DFT results

| Crystal | Space group | Theory | net spin moment [μB per atom] |
|---|---|---|---|
| tetragonal NbGaAl<sub>2</sub> | I-4m2, tetragonal | r2SCAN | 0.0 |
| orthorhombic Li<sub>5</sub>CuN<sub>2</sub> | Pmmm, orthorhombic | r2SCAN | 0.0 |
| hexagonal InTeI | P6<sub>3</sub>mc, hexagonal | r2SCAN+rVV10 | 0.0 |
| ThAg2As2 | P-3m1 | r2SCAN | 0.0 |
| orthorhombic La<sub>2</sub>Ir<sub>3</sub>Ge<sub>5</sub> | Ibam, orthorhombic | r2SCAN | 0.0 |
| monoclinic Sc(SO<sub>4</sub>)Cl | C2/c, monoclinic | r2SCAN+rVV10 | 0.0 |
| KAsSe2 | Cc | r2SCAN+rVV10 | 0.0 |
| tetragonal PbBi<sub>2</sub>O<sub>4</sub>Br<sub>2</sub> | I4/mmm, tetragonal | r2SCANh | 0.0 |
| hexagonal YNi<sub>4</sub>B | P6/mmm, hexagonal | PBEsol | 0.0 |
| trigonal ordered Ga<sub>0.5</sub>Al<sub>0.5</sub> | P3m1, trigonal | r2SCAN | 0.0 |
| trigonal Li<sub>2</sub>MnN<sub>2</sub> | P-3m1, trigonal | optB86b-vdW+U | 0.6 |
| tetragonal NaMg<sub>2</sub>In<sub>4</sub> | P4/mmm, tetragonal | r2SCAN | 0.0 |